Computed values

Calculations on LiRhSbYb (F4̄3m, no. 216) with DFT-HSE06 (remark: 4f moments left out) yield a net magnetic moment of 0.00 μB per atom.
With r2SCAN+U+rVV10, we obtain for Fe2TcBr8 (C2/m) a net magnetic moment of 0.00 μB per atom.
Calculations on Ti15Mn8Co8Ga (R3m) with DFT-r2SCAN yield a net magnetic moment of 0.00 μB per atom.
Calculations on P₂Pd₇Zn (I4/mmm, no. 139) with DFT-r2SCAN yield a net magnetic moment of 0.00 μB per atom.
With r2SCAN+U, we obtain for FLi₂NiO₄P (Pnma, no. 62) a net magnetic moment of 0.00 μB per atom.
With DFT-r2SCAN, we obtain for Pd₂Se (Pnma, no. 62) a net magnetic moment of 0.00 μB per atom.
With r2SCAN+rVV10, we obtain for 2H-NbS₂ a net magnetic moment of 0.00 μB per atom.
Calculations on Hf5W3O19 (C2) with DFT-r2SCAN yield a net magnetic moment of 0.00 μB per atom.
Calculations on In₁₄MgO₂₄Sn (P1̄, no. 2) with DFT-r2SCAN yield a net magnetic moment of 0.00 μB per atom.
With DFT-HSE06, we obtain for dwornikite (NiSO₄·H₂O) (remark: in its own antiferromagnetic order) a net magnetic moment of 0.00 μB per atom.
Calculations on Au₂U (Cmmm, no. 65) (ε_biax = +3% in the (001) plane) with DFT-PBEsol yield a net magnetic moment of 0.00 μB per atom.
Calculations on MnPtZn₂ (Pmmn, no. 59) with DFT-r2SCAN yield a net magnetic moment of 0.00 μB per atom.
Calculations on BO₉V₅ (Cmc2₁, no. 36) with r2SCAN+U yield a net magnetic moment of 0.00 μB per atom.
Calculations on SrMn2S4 (Fdd2) with DFT-r2SCAN yield a net magnetic moment of 0.00 μB per atom.
Calculations on CoIn₅ (I4/mcm, no. 140) with DFT-r2SCAN yield a net magnetic moment of 0.00 μB per atom.
With DFT-PBEsol, we obtain for AuFe₈ (Immm, no. 71) (ferromagnetic (001) planes stacked antiferromagnetically) a net magnetic moment of 0.00 μB per atom.
Calculations on Cr₅O₁₂Y₃ (Ia3̄d, no. 230) with DFT-PBEsol yield a net magnetic moment of 0.75 μB per atom.
Calculations on Ag₁₄Ga₇In₆IrO₂₈ (P3̄, no. 147) with HSEsol yield a net magnetic moment of 0.00 μB per atom.
Calculations on N₂Sc₄Zr (P3m1, no. 156) with DFT-r2SCAN (remark: the magnetic order is undecided) yield a net magnetic moment of 0.15 μB per atom.
Calculations on CrO₄Zn (I4̄, no. 82) with r2SCAN+rVV10 yield a net magnetic moment of 0.00 μB per atom.
With DFT-PBEsol, we obtain for Ba₂FeO₆Ru (Fm3̄m, no. 225) (uniaxial [111] strain of -0.75%) a net magnetic moment of 0.66 μB per atom.
Calculations on CoCr₄Ir₃ (I4/mmm, no. 139) with DFT-r2SCAN yield a net magnetic moment of 0.00 μB per atom.
Calculations on CoNPdPt₂ (P4/mmm, no. 123) (cell parameters taken from CoPdNi₂N) with WC yield a net magnetic moment of 0.36 μB per atom.
Calculations on F₆MgZn₂ (P4₂/mnm, no. 136) with DFT-r2SCAN yield a net magnetic moment of 0.00 μB per atom.
Calculations on Si3As2O9 (I-43m) with DFT-r2SCAN yield a net magnetic moment of 0.00 μB per atom.
With r2SCAN+U, we obtain for Ca₂NbO₆V (P2₁/c, no. 14) a net magnetic moment of 0.00 μB per atom.
With DFT-r2SCAN, we obtain for Ni₄RbSb₁₂ (Im3̄, no. 204) a net magnetic moment of 0.00 μB per atom.
With DFT-HSE06, we obtain for F₆Li₃U (Cmcm, no. 63) a net magnetic moment of 0.30 μB per atom.
With DFT-r2SCAN, we obtain for Bi₂CaLa₂ (P4/mbm, no. 127) a net magnetic moment of 0.00 μB per atom.
With r2SCAN+rVV10, we obtain for Ba₂IrRuSi₂ (P4̄m2, no. 115) a net magnetic moment of 0.11 μB per atom.
Calculations on AgGeS₄TlZn (I4̄, no. 82) with r2SCAN+rVV10 yield a net magnetic moment of 0.00 μB per atom.
With DFT-r2SCAN, we obtain for Nb2WFe (P4/mmm) a net magnetic moment of 0.31 μB per atom.